Computed values

compound	space group	functional	remark	result
In2 Se1 Te1	Cm	rVV10	doubtful: it relaxed to a cell whose proportions differ from the given one's by over 8%	unit cell volume 248.4 Å³; number of formula units Z 2
Co2 P2 Y1	I4/mmm	DFT-PBEsol	-	volume of the unit cell 133.6 Å³; number of atoms in the cell 10; volume per atom 13.36 Å³